DFT results

r²SCAN run on Cs24Pr8GaSb15O48 in P3m1 finished: volume of the unit cell (Z = 1) = 2244 Å³
EAM (force field) run on AgNiCuAl in Pmmm (remark: doubtful: it relaxed to a cell whose proportions differ from the given one's by over 8%) finished: volume of the unit cell (Z = 1) = 58.28 Å³, volume per atom = 14.57 Å³
r²SCAN run on Mg4Ta2Ni3Pd3 in P4/mmm finished: volume of the unit cell = 178.1 Å³, number of formula units Z = 1
vdW-DF3-opt1 run on KNa4CuO2Se in P4/mmm finished: volume of the unit cell = 184.2 Å³, number of atoms in the cell = 9
PBEsol+D3 run on Mg3Zn2CdSe3Te3 in Cm finished: volume of the unit cell (24 atoms) = 668.9 Å³, volume per atom = 27.87 Å³
GGA-PBEsol run on Rh5Pt in P-62m finished: volume of the unit cell = 82.87 Å³, number of formula units Z = 1
r²SCAN run on Fe4SiGe3 in Im-3m finished: volume of the unit cell = 180.8 Å³, number of formula units Z = 2
HSE03 run on Ta3Mn in Cmmm finished: volume of the unit cell = 130.2 Å³, number of formula units Z = 2, volume per atom = 16.27 Å³
TM run on MgCd2Te3 in Cmc21 finished: volume of the unit cell = 815.4 Å³, number of formula units Z = 4, volume per atom = 33.98 Å³
SevenNet-l3i5 (machine-learned potential) run on Co6GeSi5 in Pmm2 finished: volume of the unit cell (12 atoms) = 136.4 Å³
Stillinger-Weber (force field) run on Cd2SSe in P3m1 finished: volume of the unit cell (4 atoms) = 104.9 Å³, volume per atom = 26.23 Å³
LDA run on As2Te3 in C2/m finished: volume of the unit cell (Z = 2) = 276.9 Å³, volume per atom = 27.69 Å³
PET-OMat-S (machine-learned potential) run on V3IrRh2 in C2/m finished: volume of the unit cell (12 atoms) = 165.3 Å³
r²SCAN run on hexagonal KW3O9 in P6/mmm finished: volume of the unit cell = 179.8 Å³, number of formula units Z = 1
SevenNet-l3i5 (machine-learned potential) run on MoCo3Si2 in P4/mmm finished: volume of the unit cell (6 atoms) = 69.37 Å³
GGA-PBEsol run on InAlP2 in P-4m2 finished: volume of the unit cell = 182.2 Å³, number of formula units Z = 2, volume per atom = 22.77 Å³
r²SCAN run on VRhPd2 in Pmmn finished: volume of the unit cell = 112.4 Å³, number of atoms in the cell = 8
r2SCAN+rVV10 run on Sr14Sn3As12 in R3 finished: volume of the unit cell (hexagonal axes) = 2550 Å³, number of atoms in the cell = 87
r²SCAN run on La3Pt2Ge5 in Cmcm finished: volume of the unit cell (Z = 4) = 898.8 Å³, volume per atom = 22.47 Å³
r²SCAN run on GaAl2P3 in P3m1 finished: volume of the unit cell = 123.5 Å³, number of atoms in the cell = 6, volume per atom = 20.58 Å³
PET-OMAD-S (machine-learned potential) run on PbGe9 in Imm2 finished: volume of the unit cell (Z = 2) = 487.7 Å³, volume per atom = 24.39 Å³
r2SCAN+rVV10 run on TaOCl2 in Pmmn finished: volume of the unit cell = 318.4 Å³, number of formula units Z = 4
rVV10 run on V2MoWO10 in P-4 (remark: not the ground state) finished: volume of the unit cell (14 atoms) = 188.2 Å³, volume per atom = 13.45 Å³
r2SCAN+rVV10 run on RbInSb2Te4 in R-3m finished: volume of the unit cell (hexagonal axes) = 823.7 Å³, number of atoms in the cell = 24, volume per atom = 34.32 Å³
PBE+D3(BJ) run on Sn4S3Se3Te2 in P3m1 finished: volume of the unit cell (12 atoms) = 295.1 Å³, volume per atom = 24.59 Å³
r2SCAN+rVV10 run on Cs2WS4 in Pnma finished: volume of the unit cell = 922.3 Å³, number of atoms in the cell = 28
SevenNet-l3i5 (machine-learned potential) run on LiTaO3 in Pnma finished: volume of the unit cell (20 atoms) = 218.0 Å³
r²SCAN run on Mn3RuN in Pm-3m finished: volume of the unit cell (Z = 1) = 60.25 Å³
GGA-PBEsol run on CdMg2CuO4 in Pm finished: volume of the unit cell (Z = 1) = 101.7 Å³
GGA-PBEsol run on Ba2TaSnO6 in P4/mmm finished: volume of the unit cell (Z = 1) = 143.7 Å³
r2SCAN+rVV10 run on Ca3HgMo4O16 in P-4 finished: volume of the unit cell = 306.2 Å³, number of formula units Z = 1, volume per atom = 12.76 Å³
r²SCAN run on Ti3AlN2 MAX phase finished: volume of the unit cell = 142.2 Å³, number of formula units Z = 2